| compound | space group | case | method | result |
|---|---|---|---|---|
| Nb3Ru | Cmcm | - | DFT (r2SCAN) | atomic volume 17 A^3/atom |
| Rb2LiPa2Se6 | C2/m | - | r2SCAN+rVV10 | atomic volume 32 A^3/atom |
| rhombohedral Cu$_2$Zn$_3$ | R-3m, No. 166 | - | DFT (PBEsol) | lowest zone-centre optic mode frequency (negative when imaginary) 103.1 cm⁻¹ |
| orthorhombic Mg$_3$RuGa$_2$ | Immm, No. 71 | 99Ru Mössbauer spectroscopy | DFT (r2SCAN) | Ru isomer shift δ (vs. Ru metal) -0.45 mm/s; quadrupolar coupling constant at the Ru nucleus 0.05 mm/s; ruthenium electric field gradient (V$_{zz}$) 0.60 ×10²¹ V/m²; ruthenium electric field gradient (EFG) asymmetry parameter 0.43 |
| monoclinic La$_2$PtAu$_2$ | C2/m, No. 12 | - | DFT (r2SCAN) | unscreened free-electron (Drude) plasma energy 3.12 eV; smallest principal Drude plasma energy ħω_p 2.62 eV; lowest plasmon excitation energy 11.73 eV; −ε′/ε″ (633 nm) 0.18; solar absorptivity of the opaque material 45 %; daylight transmittance of a 10 nm film 40 % |
| monoclinic Al$_4$SiO$_8$ | C2/m, No. 12 | Al vacancy, Wyckoff position 4i (0.46, 0, 0.28) | r2SCAN with HSE06 band edges | PL FWHM (300 K, electron capture, initial charge -2) 0.89 eV |
| rhombohedral ordered BaS$_{0.5}$Se$_{0.5}$ | R-3m, No. 166 | - | DFT (r2SCAN) | atomic volume 35 A^3/atom |
| triclinic SnZrICl$_5$ | P1, No. 1 | - | DFT (PBEsol) | avg. NN distance (I) 2.942 angstrom |